Computed values

r2SCAN+rVV10 gives Fm-3m NdSb(100) on Fm-3m CaO(100) a d$_{min}$ (film–substrate) of 2.34 angstrom and a dipole potential step across the interface of 1.67 eV.

HSE06 hybrid DFT gives SrPdO$_{3}$ (Cmcm) a calculated minimum direct band gap of 2.11 eV and a calculated band-gap energy (incl. SOC) of 2.12 eV.

r2SCAN meta-GGA predicts that CaSnB$_{2}$S$_{6}$ (R$\bar{3}$) has a distance to the convex hull of 74 meV atom⁻¹, an atomization energy per atom of 4.36 eV atom⁻¹, a density of 2.93 g/cm^3 and a heat of formation with spin-orbit effects included of -0.813 eV atom⁻¹.

r2SCAN+rVV10 predicts that K$_{4}$AtBr$_{3}$ (Cmmm) has a calculated energy band gap of 3.97 eV.

r2SCAN meta-GGA predicts that Sr2CaSbO6 (P21/c) has a Sb–O nearest-neighbor distance of 1.98 angstrom, a Ca–O nearest-neighbor distance of 2.28 angstrom and a Sr–O nearest-neighbor distance of 2.52 angstrom.

r2SCAN+U+rVV10 gives Mn$_{2}$TiO$_{6}$ (C2/m) a magnetic moment of 0.00 Bohr magnetons per atom.

r2SCAN meta-GGA predicts that Na4Cu2S3 (I41/a) has a Cu–S nearest-neighbor distance of 2.13 angstrom and a Na–S nearest-neighbor distance of 2.72 angstrom.

r2SCAN meta-GGA gives CaAl$_{9}$ZrO$_{15}$(BO$_{3}$) (P6$_{3}$/m) a number of 2p electrons per oxygen atom in filled states of 5.1 and a centre of gravity of the occupied O 2p states with respect to the top of the valence band of -2.45 eV.

r2SCAN meta-GGA gives PuWO$_{6}$ (R$\bar{3}$) a m$_{e}$* in the ab plane of 1.9 m_0 and an electron effective mass along c of 3.3 m_0.

r2SCAN meta-GGA predicts that InV$_{2}$O$_{5}$ (Cmcm) has an average vanadium spin moment with its induced spin polarisation included of 1.5 μB.

r2SCAN meta-GGA gives In$_{2}$Ga$_{2}$Sn (P4/mbm) a shortest Ga–Ga distance of 2.59 angstrom, an In–Ga nearest-neighbor distance of 2.95 angstrom and a Ga–Sn nearest-neighbor distance of 2.96 angstrom.

r2SCAN meta-GGA gives Al$_{2}$Sn(BO$_{3}$)$_{2}$F$_{2}$ (I4$_{1}$/amd) a number of 3p electrons per aluminum atom in filled states of 0.6, a centre of gravity of the occupied Al 3p states with respect to the top of the valence band of -5.59 eV, a number of 5s electrons per tin atom in filled states of 1.7, a centre of gravity of the occupied Sn 5s states with respect to the top of the valence band of -3.24 eV, a number of 5p electrons per tin atom in filled states of 1.1 and a centre of gravity of the occupied Sn 5p states with respect to the top of the valence band of -1.96 eV.

r2SCAN+rVV10 predicts that amorphous 54HfO$_{2}$-46SrO (mol%) (remark: a learned potential made the glass; this method failed its lab check; its conductivities tend to be low) has a thermal conductivity at 600 K from Allen-Feldman theory of 0.744 W/(m K).

r2SCAN+SOC gives Ag on the Pb site (site 1 of 2) in Pb$_{2}$ZrNbO$_{6}$ (R3m) (1 out of 8) a density of states N(E) averaged over approximately E$_{F}$ ± 0.4 eV of 0.353 states/eV per atom.

HSE06 hybrid DFT gives FeVAsO$_{6}$ (P4$_{2}$nm) a calculated energy band gap of 2.95 eV.

r2SCAN meta-GGA gives NbPd$_{6}$Ag (P4/mmm) a N_4d(E$_{F}$) of Nb in states/(eV·Nb atom) of 0.72, a N_4d(E$_{F}$) of Pd in states/(eV·Pd atom) of 0.55 and a N_4d(E$_{F}$) of Ag in states/(eV·Ag atom) of 0.14.